Calculated properties

* Ba2TlO3Br [P4/nmm]: r²SCAN+D3(BJ) unit cell volume (Z = 2) 291.9 Å³
* tetragonal Mn4Fe8Co3Ni [I4mm]: DFT (PBEsol) unit cell volume 349.5 Å³, number of atoms in the cell 32